DFT results

crystal & symmetry & method & result \\
\hline
CdZr & P4/nmm & r²SCAN+SOC & volume of the unit cell 87.22 Å³; number of atoms in the cell 4; volume per atom 21.81 Å³ \\
Ru6PtNi2 & P-3m1 & DFT-PBEsol & unit cell volume 117.5 Å³; number of formula units Z 1 \\
Mn$_{2}$CuSrO$_{5}$ & Cmcm & r²SCAN+U & conventional cell volume 463.0 Å³; number of atoms in the cell 36; volume per atom 12.86 Å³ \\
Na$_{2}$Cl$_{3}$F$_{6}$ & C2/c & DFT-r2SCAN & unit cell volume (44 atoms) 775.3 Å³; volume per atom 17.62 Å³ \\